DFT results

* BaAu4Si2 (Cmmm): r²SCAN K$_{0}$ 77 GPa
* NbIr$_{7}$ (Fm$\bar{3}$m): r²SCAN K$_{0}$ 354 GPa
* Rh$_{2}$TaIn (P4/mmm): r²SCAN K$_{0}$ 196 GPa
* In7AlAs8 (P213): r²SCAN+rVV10 K$_{0}$ 62 GPa
* Rb$_{2}$KMn$_{2}$F$_{7}$ (I4/mmm): r²SCAN+U K$_{0}$ 52 GPa
* Co$_{8}$Al (I4/mmm): r²SCAN K$_{0}$ 197 GPa
* Y$_{4}$RuIr$_{2}$ (R$\bar{3}$m): r²SCAN K$_{0}$ 105 GPa
* Be$_{3}$CdZn$_{3}$S$_{7}$ (R3m): PET-OMAD-S (machine-learned potential) K$_{0}$ 79 GPa
* WNiRhIr (I$\bar{4}$m2): r²SCAN K$_{0}$ 317 GPa
* Sr$_{3}$Mn$_{2}$O$_{5}$ (Immm): MACE-MPA-0 (machine-learned potential) K$_{0}$ 73 GPa
* HfSnS$_{2}$Se$_{2}$ (Cm): HSE06+D3(BJ) K$_{0}$ 41 GPa
* TlMo$_{6}$Se$_{8}$ (R$\bar{3}$): r²SCAN K$_{0}$ 45 GPa
* Sc$_{4}$In$_{3}$N$_{7}$ (Immm): PET-OMat-S+D3(BJ) (machine-learned potential) K$_{0}$ 185 GPa
* Nd$_{2}$CoPtO$_{6}$ (P2$_{1}$/c): r²SCAN+U K$_{0}$ 180 GPa
* MoIrSi (Pnma): r²SCAN K$_{0}$ 275 GPa
* Ag2ZrCl6 (R-3): LDA K$_{0}$ 29 GPa
* NaAgAlF$_{6}$ (C2): PBEsol K$_{0}$ 33 GPa
* RbFeMo2O8 (P-3): r²SCAN+U K$_{0}$ 15 GPa
* vanadium monosulfide (P$\bar{6}$m2): r²SCAN K$_{0}$ 133 GPa
* As2TeS2 (P21/c): r²SCAN+rVV10 K$_{0}$ 21 GPa
* Sc$_{6}$Mg$_{5}$Sn (Cmmm): r²SCAN K$_{0}$ 56 GPa
* BaAg$_{2}$GeSe$_{2}$S$_{2}$ (C2): r²SCAN+rVV10 K$_{0}$ 43 GPa
* CsPdO$_{6}$I (P312): MACE-MPA-0+D3(BJ) (machine-learned potential) K$_{0}$ 37 GPa
* Rb2Pb2Se3 (C2/c): r²SCAN+rVV10 K$_{0}$ 25 GPa